Computed values

When BaZn$_{2}$S$_{3}$ [Pbcn, #60] is calculated with DFT-r2SCAN, the cell volume (Z = 4) is 590.6 Å³.

When Na$_{2}$TaSbO$_{6}$ [Fm$\bar{3}$m, #225] is calculated with DFT-PBE, the unit cell volume (40 atoms) is 498.0 Å³.

When NbCo2Ni2Ag [Imm2] is calculated with DFT-PBEsol, the unit cell volume is 146.0 Å³ and the number of atoms in the cell is 12.

When scheelite SrWO4 [I41/a] is calculated with BLYP, the conventional cell volume (24 atoms) is 378.7 Å³ and the volume per atom is 15.78 Å³.

We ran DFT-r2SCAN on UNiC$_{2}$ [P4/nmm, #129] and found that its conventional cell volume (8 atoms) is 89.92 Å³.

We ran DFT-PBEsol on In$_{4}$GaAlAs$_{6}$ [Cm, #8] and found that its unit-cell volume (24 atoms) is 632.1 Å³.

When YNi$_{2}$Ge [P6$_{3}$/mmc, #194] is calculated with PET-OMat-S (machine-learned potential), the unit cell volume is 130.0 Å³, the number of atoms in the cell is 8 and the volume per atom is 16.26 Å³.

When Pd$_{3}$InSb$_{2}$ [P2$_{1}$/m, #11] is calculated with DFT-r2SCAN, the unit cell volume is 235.3 Å³ and the number of atoms in the cell is 12.

When Li3BrI2 [Imm2] is calculated with PET-OMat-S+D3(BJ) (machine-learned potential), the volume of the conventional unit cell is 339.7 Å³, the number of atoms in the cell is 12 and the volume per atom is 28.30 Å³.

When LiAgIn$_{2}$ [Fm$\bar{3}$m, #225] is calculated with r2SCAN+SOC, the conventional cell volume (16 atoms) is 315.3 Å³.

When TiSiC$_{2}$ [Pmm2, #25] is calculated with DFT-r2SCAN, the cell volume V is 45.16 Å³, the number of formula units Z is 1 and the volume per atom is 11.29 Å³.

We ran AM05 on SrCa [P4/mmm] and found that its cell volume V is 95.08 Å³, its number of formula units Z is 1 and its volume per atom is 47.54 Å³.

We ran DFT-r2SCAN on BAs [P42/mnm] and found that its unit cell volume is 115.6 Å³, its number of atoms in the cell is 8 and its volume per atom is 14.45 Å³.

We ran DFT-r2SCAN on TaV$_{5}$Rh$_{2}$ [P$\bar{4}$m2, #115] and found that its volume of the conventional unit cell is 112.2 Å³ and its number of atoms in the cell is 8.

When Ba$_{3}$PbO$_{4}$ [Amm2, #38] is calculated with DFT-r2SCAN, the unit cell volume (16 atoms) is 329.6 Å³.

When Ca3SiO [Imma] is calculated with DFT-r2SCAN, the unit cell volume is 417.7 Å³, the number of formula units Z is 4 and the volume per atom is 20.89 Å³.

We ran r2SCAN+rVV10 on CsMnS$_{2}$ [C2/m, #12] and found that its volume of the unit cell is 468.6 Å³, its number of atoms in the cell is 16 and its volume per atom is 29.29 Å³.

We ran PET-OMat-S+D3(BJ) (machine-learned potential) on HfSnS$_{2}$Se$_{2}$ [Pm, #6] and found that its conventional cell volume (6 atoms) is 143.0 Å³.

When Zr$_{3}$Sn$_{2}$S$_{3}$Se$_{7}$ [P3m1, #156] is calculated with r2SCAN+rVV10, the conventional cell volume is 377.3 Å³ and the number of atoms in the cell is 15.

We ran DFT-r2SCAN on MgRuPb$_{2}$O$_{6}$ [C2/m, #12] (remark: doubtful) and found that its unit cell volume is 246.0 Å³ and its number of formula units Z is 2.

We ran DFT-r2SCAN on BaSrIr$_{2}$Rh$_{4}$In$_{8}$ [P2/m, #10] and found that its unit cell volume is 354.0 Å³, its number of formula units Z is 1 and its volume per atom is 22.12 Å³.

We ran DFT-r2SCAN on CaIn$_{2}$S$_{4}$ (calcium indium sulfide) [Cmcm, #63] and found that its unit-cell volume (28 atoms) is 608.4 Å³.

When KAlO2 [I-42d] is calculated with DFT-r2SCAN, the cell volume V is 230.2 Å³ and the number of formula units Z is 4.

We ran revTPSS on MnFeB [Fmmm, #69] and found that its unit-cell volume is 209.8 Å³, its number of formula units Z is 8 and its volume per atom is 8.740 Å³.

When RuPt$_{4}$ [I4/m, #87] is calculated with mBEEF, the conventional cell volume (Z = 2) is 143.1 Å³.

When tetragonal Tl2AgCuTe2 [P-4m2] is calculated with DFT-r2SCAN, the unit cell volume is 170.6 Å³ and the number of atoms in the cell is 6.

We ran r2SCAN+rVV10 on ScGaHfS$_{5}$ [P$\bar{3}$m1, #164] and found that its unit cell volume (16 atoms) is 350.2 Å³ and its volume per atom is 21.89 Å³.

When In$_{4}$Ga$_{2}$N$_{3}$As$_{3}$ [P3m1, #156] is calculated with DFT (LDA), the volume of the conventional unit cell is 231.2 Å³ and the number of formula units Z is 1.

When MgHfZn2 [I4/mmm] is calculated with DFT-PBEsol, the cell volume (Z = 4) is 272.2 Å³.

We ran r2SCAN+rVV10 on marcasite-type ruthenium diantimonide and found that its cell volume is 128.0 Å³, its number of formula units Z is 2 and its volume per atom is 21.34 Å³.

When Ca$_{3}$Ni$_{2}$As$_{3}$ [Cmcm, #63] is calculated with DFT-r2SCAN, the unit cell volume (Z = 4) is 629.1 Å³.

We ran DFT-r2SCAN on BaSr7Ca5 [Imm2] and found that its volume of the conventional unit cell (Z = 2) is 1423 Å³.